DFT results

[DFT-r2SCAN] ordered PtBr1.5Cl0.5 in P2_1, #4: volume of the unit cell (12 atoms) = 335.9 Å³
[r2SCAN+rVV10] Sc2In2C in P-3m1, #164: unit cell volume (5 atoms) = 96.40 Å³
[DFT-r2SCAN] V2MoO8 in P2, #3: volume of the conventional unit cell (11 atoms) = 143.0 Å³, volume per atom = 13.00 Å³
[r2SCAN+D4] (H3O)Cl3 in C2/m, #12: cell volume (Z = 4) = 524.7 Å³
[rMS-RPBEl] Ti in P6/mmm: unit-cell volume = 51.58 Å³, number of atoms in the cell = 3, volume per atom = 17.19 Å³
[DFT-PBEsol] ordered YSe1.5S0.5 in P1, #1: cell volume V (6 atoms) = 148.4 Å³
[r2SCAN+rVV10] SnOS in C2/c: cell volume V = 901.0 Å³, number of formula units Z = 16, volume per atom = 18.77 Å³
[DFT-PBEsol] SnCd5S3TeSe2 in Cm, #8: cell volume V = 537.4 Å³, number of formula units Z = 2
[DFT-PBE] KGdIr2S6 in P4/mmm: conventional cell volume (Z = 1) = 204.7 Å³
[PET-OMAD-S (machine-learned potential)] orthorhombic BeSiN2 in Pna21: unit cell volume (Z = 4) = 133.6 Å³
[DFT-r2SCAN] Bi2CoMnO6 in C2/c, #15: cell volume V (Z = 4) = 471.6 Å³
[PBEsol+D3(BJ)] In3BP4 in P-43m: unit-cell volume (8 atoms) = 168.1 Å³, volume per atom = 21.02 Å³
[optPBE-vdW] bismuth orthovanadate in Cmcm, #63: cell volume V (Z = 4) = 395.9 Å³
[r2SCAN+rVV10] NiSc2Se5 in P-3, #147: cell volume = 1425 Å³, number of atoms in the cell = 64
[PET-OMAD-S (machine-learned potential)] ScTaGe4 in F222, #22: unit cell volume = 397.1 Å³, number of formula units Z = 4, volume per atom = 16.55 Å³
[DFT-PBEsol] Rh3Pt in Pm-3m, #221: conventional cell volume = 55.47 Å³, number of formula units Z = 1, volume per atom = 13.87 Å³
[DFT-r2SCAN] nickel monogermanide in P2_13, #198: unit cell volume = 101.9 Å³, number of atoms in the cell = 8
[MACE-MPA-0 (machine-learned potential)] YCo2BGe in I4mm, #107: volume of the unit cell (10 atoms) = 137.3 Å³
[DFT-r2SCAN] NiCu7 in Fm-3m, #225: unit cell volume (32 atoms) = 359.4 Å³
[DFT-PBE] In4GaPAs4 in I4mm: conventional cell volume = 450.7 Å³, number of formula units Z = 2
[r2SCAN+rVV10] Li2BeZnSb2 in P-4m2, #115: conventional cell volume (Z = 1) = 110.6 Å³
[r2SCAN+rVV10] Bi2ZnZrO6 in P2_1/c, #14: unit cell volume = 260.2 Å³, number of atoms in the cell = 20, volume per atom = 13.01 Å³
[DFT-r2SCAN] GdAu in Cmcm: conventional cell volume = 195.9 Å³, number of atoms in the cell = 8
[HSEsol] LiZn2AlTe4 in I-4, #82: conventional cell volume = 453.3 Å³, number of formula units Z = 2
[DFT-PBEsol] ScIn3O6 in P-6m2, #187: unit cell volume = 131.3 Å³, number of atoms in the cell = 10, volume per atom = 13.13 Å³
[MS0] HgCd3SeTe3 in P3m1, #156: cell volume = 265.7 Å³, number of formula units Z = 1
[DFT-PBE] Mg3Ag4Sn5 in P-43m, #215: volume of the unit cell = 289.4 Å³, number of atoms in the cell = 12
[vdW-DF-C09] MgCdTe2 in R3m: unit cell volume (hexagonal axes, 12 atoms) = 404.7 Å³
[DFT-HSE06] Sr2Y2AgAuSe6 in Amm2, #38: unit cell volume = 615.1 Å³, number of formula units Z = 2
[DFT-r2SCAN] K5LiSb2 in R-3m: conventional cell volume (hexagonal axes) = 908.9 Å³, number of atoms in the cell = 24, volume per atom = 37.87 Å³
[DFT-r2SCAN] LaPd3Al2 in P6/mmm, #191: cell volume V (6 atoms) = 109.7 Å³
[r2SCAN+rVV10] TlYOSe in P4/nmm, #129: volume of the conventional unit cell (Z = 2) = 174.9 Å³